Computed values

[r2SCAN with HSE06 band edges] CaNb2O4 in Pbcm, Cl on O's site, site 4d at 0.49 0.64 0.25, in the growth that favours it most (remark: further charges may be stable): formation energy with Fermi level at valence band top (charge 0) = 2.69 eV, formation energy with Fermi level at valence band top (charge -1) = 3.74 eV
[r2SCAN+rVV10 with HSE06 band edges] 3R-WSe2 in R3m, Nb substitutional on W (Nb_W), optimal growth conditions for forming the defect: formation energy with Fermi level at valence band top (charge 0) = 0.23 eV, formation energy with Fermi level at valence band top (charge -1) = 0.32 eV
[r2SCAN+rVV10 with HSE06 band edges] Li3TlTiS4 in P-43m, S vacancy (V_S), optimal growth conditions for forming the defect (remark: further charges may be stable): formation energy with Fermi level at valence band top (charge +2) = -0.18 eV, formation energy with Fermi level at valence band top (charge +1) = 0.49 eV, formation energy with Fermi level at valence band top (charge 0) = 3.10 eV
[r2SCAN with HSE06 band edges] Rb2PdF6 in Fm-3m, Cl substitutional on F (Cl_F), optimal growth conditions for forming the defect: formation energy with Fermi level at valence band top (charge 0) = 0.71 eV
[r2SCAN with HSE06 band edges] BaSr2O3 in P-3m1, Cl on O's site, site 1b at 0 0 0.5, in the growth that favours it most (remark: further charges may be stable): formation energy with Fermi level at valence band top (charge +1) = -2.18 eV, formation energy with Fermi level at valence band top (charge 0) = 1.97 eV
[r2SCAN with HSE06 band edges] Ag2SiO3 in P212121, interstitial H, in equilibrium with the phases into which the crystal would decompose: formation energy with Fermi level at valence band top (charge +1) = -0.02 eV, formation energy with Fermi level at valence band top (charge 0) = 1.91 eV, formation energy with Fermi level at valence band top (charge -1) = 4.24 eV
[r2SCAN with HSE06 band edges] P2Te2O9 in Cc, Te vacancy (V_Te), Wyckoff 4a (0.03, 0.47, 0.06), at the chemical potential limit that most favors the defect (remark: further charges may be stable): formation energy with Fermi level at valence band top (charge 0) = 6.13 eV, formation energy with Fermi level at valence band top (charge -1) = 7.53 eV, formation energy with Fermi level at valence band top (charge -2) = 9.06 eV, formation energy with Fermi level at valence band top (charge -4) = 14.07 eV
[r2SCAN+rVV10 with HSE06 band edges] WMoSe4 in Cmm2, Se-on-Mo antisite (Se_Mo), optimal growth conditions for forming the defect (remark: further charges may be stable): formation energy with Fermi level at valence band top (charge 0) = 2.64 eV, formation energy with Fermi level at valence band top (charge -1) = 3.36 eV, formation energy with Fermi level at valence band top (charge -2) = 4.62 eV, formation energy with Fermi level at valence band top (charge -3) = 6.58 eV
[r2SCAN with HSE06 band edges] Sc2SeS2 in Immm, Fe substitutional on Sc (Fe_Sc), optimal growth conditions for forming the defect: formation energy with Fermi level at valence band top (charge +2) = 1.14 eV, formation energy with Fermi level at valence band top (charge +1) = 0.86 eV, formation energy with Fermi level at valence band top (charge 0) = 0.98 eV, formation energy with Fermi level at valence band top (charge -1) = 2.12 eV, formation energy with Fermi level at valence band top (charge -2) = 4.36 eV
[r2SCAN with HSE06 band edges] Cd3ZnO4 in Pmn21, Cd vacancy, site 2a at 0 0.16 0, in the growth that favours it most (remark: further charges may be stable): formation energy with Fermi level at valence band top (charge +2) = 3.10 eV, formation energy with Fermi level at valence band top (charge +1) = 3.90 eV, formation energy with Fermi level at valence band top (charge 0) = 4.88 eV, formation energy with Fermi level at valence band top (charge -1) = 4.96 eV, formation energy with Fermi level at valence band top (charge -2) = 5.87 eV
[r2SCAN+rVV10 with HSE06 band edges] CdS in P63mc, P on S's site, site 2a at 0 0 0.19, in the growth that favours it most: formation energy with Fermi level at valence band top (charge +2) = 0.69 eV, formation energy with Fermi level at valence band top (charge +1) = 0.95 eV, formation energy with Fermi level at valence band top (charge 0) = 1.25 eV, formation energy with Fermi level at valence band top (charge -1) = 2.28 eV
[r2SCAN with HSE06 band edges] Nb2NiRuSn2 in I-42d, Sb substitutional on Sn (Sb_Sn), optimal growth conditions for forming the defect (remark: further charges may be stable): formation energy with Fermi level at valence band top (charge +1) = -0.47 eV, formation energy with Fermi level at valence band top (charge 0) = 0.10 eV
[r2SCAN with HSE06 band edges] reidite (ZrSiO4) in I4_1/a, Zr vacancy (V_Zr), optimal growth conditions for forming the defect: formation energy with Fermi level at valence band top (charge +1) = 6.89 eV, formation energy with Fermi level at valence band top (charge 0) = 8.38 eV, formation energy with Fermi level at valence band top (charge -2) = 12.10 eV, formation energy with Fermi level at valence band top (charge -3) = 13.55 eV, formation energy with Fermi level at valence band top (charge -4) = 15.85 eV
[r2SCAN with HSE06 band edges] chalcopyrite-type CuPN2, Zn substitutional on Cu (Zn_Cu), host decomposition products as atomic reservoirs: formation energy with Fermi level at valence band top (charge +1) = -0.20 eV, formation energy with Fermi level at valence band top (charge 0) = 3.03 eV
[r2SCAN with HSE06 band edges] WSb2O6 in P-1, Sn substitutional on Sb (Sn_Sb), Wyckoff 2i, x = 0.38, y = 0.92, z = 0.33, growth conditions giving the defect its lowest formation energy: formation energy with Fermi level at valence band top (charge 0) = 1.66 eV, formation energy with Fermi level at valence band top (charge -1) = 2.88 eV
[r2SCAN with HSE06 band edges] TaRuAs in F-43m, Sn on As's site, in the growth that favours it most: formation energy with Fermi level at valence band top (charge 0) = 1.33 eV, formation energy with Fermi level at valence band top (charge -1) = 1.34 eV